DFT results

Task: estimate the PET-MAD-S 1.6 (machine-learned potential) result for AgRbK2Cl4 (space group P2/m).
Answer: cell volume (Z = 1) 236.6 Å³ and volume per atom 29.57 Å³

Task: estimate the r2SCAN meta-GGA result for Fe₆PdPt₅ (space group Immm, #71).
Answer: cell volume (24 atoms) 332.9 Å³

Task: estimate the r²SCAN+rVV10 result for RuWO6 (space group P4/m).
Answer: unit cell volume (8 atoms) 100.8 Å³

Q: What does HSE06 hybrid DFT give for BaSrCa₂Bi₂S (space group Fmm2, #42)?
A: The cell volume V is 987.1 Å³, the number of formula units Z is 4 and the volume per atom is 35.25 Å³.

Task: estimate the r2SCAN meta-GGA result for Na₂ZrS₃ (space group Imm2, #44).
Answer: unit cell volume 253.1 Å³ and number of atoms in the cell 12

Task: estimate the GGA-PBEsol result for CuAg₃ (space group Pm-3m, #221).
Answer: cell volume 61.60 Å³, number of atoms in the cell 4 and volume per atom 15.40 Å³

Q: What does GGA-PBEsol give for Ta₂W₃C₂N₃ (space group P3m1, #156)?
A: The unit cell volume (10 atoms) is 104.2 Å³ and the volume per atom is 10.42 Å³.

Task: estimate the r2SCAN meta-GGA result for Cu₈TiPt₂ (space group Cm, #8).
Answer: cell volume 279.1 Å³ and number of formula units Z 2

Q: What does OFR2 give for Ni₂PdIn (space group P4/mmm, #123)?
A: The unit-cell volume is 54.58 Å³ and the number of atoms in the cell is 4.

Q: What does r2SCAN meta-GGA give for Ta₆Nb (space group R-3, #148)?
A: The unit cell volume (hexagonal axes) is 379.1 Å³, the number of formula units Z is 3 and the volume per atom is 18.05 Å³.

Q: What does PW91 give for MgO (space group Pm-3n)?
A: The unit cell volume is 182.2 Å³ and the number of atoms in the cell is 12.

Task: estimate the GGA-PBEsol result for zinc-blende aluminum phosphide (space group F-43m, #216).
Answer: volume of the conventional unit cell (Z = 4) 164.3 Å³ and volume per atom 20.54 Å³

Task: estimate the GGA-PBEsol result for Au₄C₃ (space group R-3m, #166).
Answer: unit-cell volume (hexagonal axes) 296.3 Å³, number of formula units Z 3 and volume per atom 14.11 Å³

Q: What does r2SCAN meta-GGA give for La₅Si₃O (space group I4/mcm, #140)?
A: The unit cell volume (Z = 4) is 941.8 Å³ and the volume per atom is 26.16 Å³.

Task: estimate the PET-OMat-S (machine-learned potential) result for MgZn₃Zr₄Rh₄ (space group I4mm, #107).
Answer: cell volume 409.7 Å³ and number of formula units Z 2

Q: What does rev-vdW-DF2 give for LGSe (space group Pccm, #49)?
A: The unit cell volume (8 atoms) is 188.1 Å³.

Task: estimate the DFT-LDA result for K₂ZrWO₆ (space group Fm-3m, #225).
Answer: cell volume (Z = 4) 502.4 Å³

Task: estimate the HSE06 hybrid DFT result for BaSrMgMoO6 (space group F-43m).
Answer: volume of the unit cell (40 atoms) 509.0 Å³ and volume per atom 12.73 Å³

Q: What does optB88-vdW give for cesium hydroxide (space group Cmc2₁, #36)?
A: The cell volume is 220.3 Å³, the number of atoms in the cell is 12 and the volume per atom is 18.36 Å³.

Task: estimate the r2SCAN meta-GGA result for Zr₆MnBi₂ (space group P-62m, #189).
Answer: unit cell volume (Z = 1) 204.1 Å³ and volume per atom 22.68 Å³

Task: estimate the PET-MAD-S 1.6 (machine-learned potential) result for calcium lanthanum sulfide (space group I-42d, #122).
Answer: unit cell volume 662.6 Å³ and number of atoms in the cell 28

Task: estimate the r2SCAN meta-GGA result for GaVO4 (space group P2/c).
Answer: unit-cell volume (12 atoms) 116.0 Å³ and volume per atom 9.669 Å³

Task: estimate the r2SCAN meta-GGA result for L11 PtCu (space group R-3m).
Answer: volume of the conventional unit cell (hexagonal axes, 6 atoms) 81.86 Å³

Q: What does DFT-LDA give for hafnium silicate (space group F-43m, #216)?
A: The cell volume V (Z = 4) is 546.7 Å³.

Task: estimate the r2SCAN meta-GGA result for TmCo₃B₂ (space group P6/mmm, #191).
Answer: cell volume (6 atoms) 63.00 Å³ and volume per atom 10.50 Å³

Q: What does GGA-PBEsol give for AgCuNiSn (space group R3m)?
A: The volume of the unit cell (hexagonal axes, 24 atoms) is 356.4 Å³.

Q: What does GGA-PBEsol give for Hf₈Ni₄As₃P (space group Cm, #8)?
A: The conventional cell volume is 527.4 Å³ and the number of formula units Z is 2.

Task: estimate the r2SCAN meta-GGA result for Lu₂SCl₄ (space group C2/c, #15).
Answer: unit-cell volume (28 atoms) 932.4 Å³

Task: estimate the r2SCAN meta-GGA result for Ba₂SnGe₃ (space group Fmmm, #69).
Answer: cell volume 1477 Å³ and number of formula units Z 8

Q: What does GGA-PBEsol give for Y₃InN₄ (space group Pmmm, #47)?
A: The cell volume V is 111.3 Å³ and the number of formula units Z is 1.

Q: What does r²SCAN+D3(BJ) give for C₁₃H₁₇F₂N₅O₂Pt (space group P-1, #2)?
A: The conventional cell volume is 743.7 Å³, the number of formula units Z is 2 and the volume per atom is 9.297 Å³.

Task: estimate the r²SCAN+rVV10 result for KSnI3 (space group R3c).
Answer: volume of the unit cell (hexagonal axes) 1319 Å³ and number of formula units Z 6